Calculated properties

r2SCAN+rVV10 gives La3Sb2Te3 [I4/mmm] a volume of 33 Å³ per atom.
HSEsol gives In5NP2As2 [R3m] a volume of 24 Å³ per atom.
r2SCAN shifted to the HSE06 gap predicts that K4SrSi3O9 [Ama2] has an onset of direct absorption at 1 per μm of 6.74 eV, a theoretical onset above band gap of 0.77 eV, an onset of direct absorption at 10 per μm of 7.79 eV, a direct absorption at 589 nm of 0.00 per μm and an efficiency of an ideal solar cell 0.5 μm thick by direct absorption of 0.0 %.
DFT-r2SCAN predicts that Mn2TiS4 [Cm] (absolute temperature 300 K) has a lattice thermal conductivity within one 100 nm grain (a) of 1.1 W/(m K), a lattice thermal conductivity within one 100 nm grain (b) of 2.3 W/(m K) and a lattice thermal conductivity within one 100 nm grain (c) of 1.2 W/(m K).
DFT-r2SCAN gives Na4NpS5 [I4/m] a mean Bader charge (Na) of 0.86 e, a mean Bader charge (Np) of 2.04 e and a mean Bader charge (S) of -1.10 e.
HSE06+SOC predicts that holes in Ba3Sr2CaTe6 [C2/m] has a highest power factor over relaxation time (300 K) of 5.6 ×10¹⁰ W/(m K² s), a highest power factor over relaxation time (600 K) of 15 ×10¹⁰ W/(m K² s) and a highest power factor over relaxation time (900 K) of 25 ×10¹⁰ W/(m K² s).
DFT-r2SCAN predicts that Ca4Mg2As2BiSb [Cm] has a lattice constant a of 16.59 Å, a lattice constant b of 4.430 Å, a lattice constant c of 7.728 Å, a density of 4.031 g/cm³, a mean distance to the nearest neighbour of 2.828 Å and a β of the conventional cell of 90.23 °.
an estimate of the branch point (r2SCAN+rVV10) gives Hg3AlTe3Br3 [R3] a height of the branch point above the valence-band top of 1.01 eV.
r2SCAN+rVV10 gives C17H15NO3 [P-1] a volume of 9 Å³ per atom.
r2SCAN+rVV10 predicts that F-43m BP(110) on Fm-3m YN(100) has a work of separation of 0.60 J/m², a shortest distance across of 2.95 Å and an interface dipole of 1.32 eV.
DFT-r2SCAN gives YMn6Ge6 [Immm] a field gradient Vzz (Y) of -2.10 ×10²¹ V/m² and a field gradient's asymmetry (Y) of 0.41.
HSE06+SOC predicts that holes in InAlSnF6 [Cm] has a Seebeck coefficient at 600 K (doping 1e+18 per cm³) of 811 μV/K, a Seebeck coefficient at 600 K (doping 1e+19 per cm³) of 613 μV/K, a Seebeck coefficient at 600 K (doping 1e+20 per cm³) of 414 μV/K and a Seebeck coefficient at 600 K (doping 1e+21 per cm³) of 214 μV/K.
DFT-r2SCAN predicts that Sc3Ru3Ge2Si [P-62m] has a lattice constant a of 6.957 Å and a lattice constant c of 3.383 Å.
r2SCAN+rVV10 gives Zr3O3N2 [Cmcm] a volume of 14 Å³ per atom.
DFT-r2SCAN predicts that i-MAX Sc2Mo4Al3C3 has an electrons per atom (filled shells, Sc 3d) of 1.8, a band centre from the Fermi level (filled shells, Sc 3d) of -2.34 eV, an electrons per atom (filled shells, Mo 4d) of 5.2, a band centre from the Fermi level (filled shells, Mo 4d) of -3.27 eV, an electrons per atom (filled shells, Al 3p) of 2.4 and a band centre from the Fermi level (filled shells, Al 3p) of -3.23 eV.
r2SCAN+rVV10 predicts that Y3InSe2 [Immm] has a shear modulus of 42.2 GPa, a Young's modulus of 106 GPa, a Poisson ratio of 0.25, a density of 5.82 g/cm³, a hydrostatic bulk modulus of 70.8 GPa and a universal anisotropy index of 1.5.
DFT-r2SCAN predicts that Ti4TaCo5 [P4/mmm] has an elastic constant (C11) of 282 GPa, an elastic constant (C12) of 108 GPa, an elastic constant (C13) of 118 GPa, an elastic constant (C33) of 278 GPa, an elastic constant (C44) of 91.7 GPa and an elastic constant (C66) of 88.2 GPa.
DFT-r2SCAN predicts that the neutral Ga vacancy in CuAu-ordered Ga0.5Al0.5As (Ga-rich growth conditions) has a unrelaxed formation energy of 4.14 eV.
DFT-r2SCAN gives Zr3ZnC [Cmcm] a density of 6.56 g/cm³, an energy above competing phases of -21 meV/atom, a cohesive energy of 5.82 eV/atom and a states at Fermi level of 0.62 per eV per atom.
DFT-r2SCAN gives LiZrNiGa [F-43m] an electrons per atom (filled shells, Ga 4p) of 2.9 and a band centre from the valence band top (filled shells, Ga 4p) of -1.95 eV.
r2SCAN+rVV10 with HSE06 band edges gives a SnS (100) (Pnma)/GaP (110) (F-43m) junction a conduction offset (film less substrate) of -0.73 eV.
r2SCAN with HSE06 band edges gives an ErPt3 contact to ZnO (000-1) (remark: this method failed its lab check; 4f levels left out) a hole barrier of 2.57 eV.
r2SCAN+rVV10 with HSE06 band edges predicts that a substitutional I impurity at the Te site in 2H-WTe2 [P63/mmc] (remark: further charges may be stable) has a unpaired electrons (charge +1) of 0.00 and a unpaired electrons (charge 0) of 1.
r2SCAN with HSE06 band edges gives a substitutional O impurity at the Se site in Sc2Se3 [Fddd] (lattice site 16e (0.37, 0.12, 0.12), growth environment where the defect forms most readily) a formation energy with Fermi level at valence band top (charge 0) of 0.91 eV.
DFT-HSE06 predicts that Ba4Au2AsP [P2/m] has a formation energy of -1.0 eV per atom.
DFT-HSE06 gives DyInI3Cl [P21/c] (remark: 4f levels left out) a theoretical band gap of 3.4 eV.
DFT-r2SCAN predicts that La3Zn2Ge4 [C2/m] has a colour CIELAB (L*) of 76, a colour CIELAB (a*) of 1, a colour CIELAB (b*) of -2 and a colour CIELAB (C*) of 2.
DFT-HSE06 predicts that a substitutional Zn impurity at the In site adjacent to a substitutional Zn impurity at the In site in InP (remark: shallow levels aren't counted) has a lowest stable charge of -2 e.
r2SCAN+rVV10 with HSE06 band edges predicts that the Cd vacancy in Mg2CdSe3 [Cc] has a unpaired electrons (charge +2) of 0.00, a unpaired electrons (charge -1) of 1 and a unpaired electrons (charge -2) of 0.00.
r2SCAN+D3(BJ) predicts that SrMgZn2 [R3m] has a volume of 25 Å³ per atom.
optB88-vdW gives a substitutional Bi impurity at the Sn site in TaSnSe2 [P-6m2] (1 of 9 replaced) (remark: doubtful: it includes the strain energy of another functional's geometry) a substitution energy of 0.0 eV.
DFT-r2SCAN gives HfZrGe2O8 [I-4m2] a shear modulus of 92.4 GPa, a Young's modulus of 243 GPa, a Poisson ratio of 0.31, a density of 6.43 g/cm³, a hydrostatic bulk modulus of 214 GPa and a universal anisotropy index of 1.1.